- ZnNa₄As₂ (R3̄m, #166): PBEsol+U volume of the unit cell (hexagonal axes, Z = 3) 557.5 Å³, volume per atom 26.55 Å³
- In₃Co (P6₃/mmc, #194): SevenNet-0 (machine-learned potential) cell volume V (Z = 2) 193.6 Å³